LaAg2Sn (P63/mmc); r2SCAN meta-GGA; ε_2^inter(3 eV) 14; ε_2^inter(5 eV) 6.9
orthorhombic Sr2Zn2Sn3 (Cmcm); r2SCAN meta-GGA; ε_2^inter(0.5 eV) 31; ε_2^inter(0.75 eV) 26; ε_2^inter(1 eV) 23; ε_2^inter(1.25 eV) 22; ε_2^inter(1.5 eV) 24; ε_2^inter(2 eV) 27
cubic YbPb3 (Pm-3m); r2SCAN meta-GGA; ε_2^inter(0.5 eV) 138; ε_2^inter(0.75 eV) 118; ε_2^inter(1 eV) 84; ε_2^inter(1.25 eV) 76; ε_2^inter(1.5 eV) 44; ε_2^inter(2 eV) 17
tetragonal Ca3ZrPd4 (P4/mmm); r2SCAN meta-GGA; ε_2^inter(3 eV) 5.0; ε_2^inter(5 eV) 6.7
monoclinic Zr3ZnIn (P2_1/m); r2SCAN meta-GGA; ε_2^inter(3 eV) 15; ε_2^inter(5 eV) 7.3
orthorhombic Sc5Ni4Ge4Si2 (Immm); r2SCAN meta-GGA; ε_2^inter(0.5 eV) 42; ε_2^inter(0.75 eV) 28; ε_2^inter(1 eV) 25; ε_2^inter(1.25 eV) 23; ε_2^inter(1.5 eV) 22; ε_2^inter(2 eV) 21
orthorhombic Mg3Pt2Ga3 (Cmcm); r2SCAN meta-GGA; ε_2^inter(3 eV) 9.0; ε_2^inter(5 eV) 5.0
Sr2Au3Al (Pmm2); r2SCAN meta-GGA; ε_2^inter(3 eV) 4.6; ε_2^inter(5 eV) 4.7
tetragonal Hf2MoSb (P4/mmm); r2SCAN meta-GGA; ε_2^inter(3 eV) 17; ε_2^inter(5 eV) 10
rhombohedral La3Pt8Zn (R3m); r2SCAN meta-GGA; ε_2^inter(3 eV) 15; ε_2^inter(5 eV) 9.3
YCuGa (C2/m); r2SCAN meta-GGA; ε_2^inter(0.5 eV) 52; ε_2^inter(0.75 eV) 44; ε_2^inter(1 eV) 31; ε_2^inter(1.25 eV) 28; ε_2^inter(1.5 eV) 24; ε_2^inter(2 eV) 13
orthorhombic SrNi5Sn2 (Immm); r2SCAN meta-GGA; ε_2^inter(3 eV) 9.2; ε_2^inter(5 eV) 6.3
orthorhombic BaRh2Sn (Pmmn); r2SCAN meta-GGA; ε_2^inter(3 eV) 11; ε_2^inter(5 eV) 3.6
monoclinic Ti2MoAl2 (C2/m); r2SCAN meta-GGA; ε_2^inter(3 eV) 20; ε_2^inter(5 eV) 9.7
tetragonal La2Au4AlGe3 (P-4m2); r2SCAN meta-GGA; ε_2^inter(0.5 eV) 56; ε_2^inter(0.75 eV) 34; ε_2^inter(1 eV) 24; ε_2^inter(1.25 eV) 18; ε_2^inter(1.5 eV) 16; ε_2^inter(2 eV) 20
rhombohedral Y4Rh3 (R-3m); r2SCAN meta-GGA; ε_2^inter(0.5 eV) 38; ε_2^inter(0.75 eV) 43; ε_2^inter(1 eV) 39; ε_2^inter(1.25 eV) 30; ε_2^inter(1.5 eV) 22; ε_2^inter(2 eV) 14
orthorhombic TiZn6Al (Cmmm); r2SCAN meta-GGA; ε_2^inter(3 eV) 29; ε_2^inter(5 eV) 5.9
tetragonal Nb4Zn5 (I4/mmm); r2SCAN meta-GGA; ε_2^inter(3 eV) 20; ε_2^inter(5 eV) 11
Co2PdPt3 (P4/mmm); r2SCAN meta-GGA; ε_2^inter(3 eV) 13; ε_2^inter(5 eV) 5.5
YPt2ZnGa (I-4m2); r2SCAN meta-GGA; ε_2^inter(3 eV) 11; ε_2^inter(5 eV) 6.1
monoclinic Mg8Ir2Cu (C2/m); r2SCAN meta-GGA; ε_2^inter(0.5 eV) 78; ε_2^inter(0.75 eV) 53; ε_2^inter(1 eV) 40; ε_2^inter(1.25 eV) 28; ε_2^inter(1.5 eV) 22; ε_2^inter(2 eV) 18
tetragonal PrTiGe (P4/nmm); r2SCAN meta-GGA; ε_2^inter(0.5 eV) 40; ε_2^inter(0.75 eV) 30; ε_2^inter(1 eV) 23; ε_2^inter(1.25 eV) 18; ε_2^inter(1.5 eV) 15; ε_2^inter(2 eV) 17
hexagonal BaPt5 (P6/mmm); r2SCAN meta-GGA; ε_2^inter(3 eV) 11; ε_2^inter(5 eV) 6.2
Pd4Au5Bi (C2/m); r2SCAN meta-GGA; ε_2^inter(3 eV) 11; ε_2^inter(5 eV) 5.6
orthorhombic Sc2ZrPd3 (Cmmm); r2SCAN meta-GGA; ε_2^inter(3 eV) 4.9; ε_2^inter(5 eV) 14
Ba2AgAl (R3m); r2SCAN+rVV10; ε_2^inter(3 eV) 3.2; ε_2^inter(5 eV) 3.2
orthorhombic Zr4SiN2 (Cmcm); r2SCAN meta-GGA; ε_2^inter(3 eV) 12; ε_2^inter(5 eV) 7.6
tetragonal BaIn2Al2 (I4/mmm); r2SCAN meta-GGA; ε_2^inter(3 eV) 15; ε_2^inter(5 eV) 4.1
NaHg6Tl (P4/mmm); r2SCAN meta-GGA; ε_2^inter(3 eV) 11; ε_2^inter(5 eV) 2.8
hexagonal ordered Ba0.5Sr0.5Au2 (P6/mmm); r2SCAN meta-GGA; ε_2^inter(3 eV) 5.9; ε_2^inter(5 eV) 5.4
LaSb2O6 (P-31m); r2SCAN meta-GGA; ε_2^inter(3 eV) 1.8; ε_2^inter(5 eV) 1.6
orthorhombic YRuIn2 (Cmcm); r2SCAN meta-GGA; ε_2^inter(0.5 eV) 53; ε_2^inter(0.75 eV) 40; ε_2^inter(1 eV) 25; ε_2^inter(1.25 eV) 20; ε_2^inter(1.5 eV) 17; ε_2^inter(2 eV) 19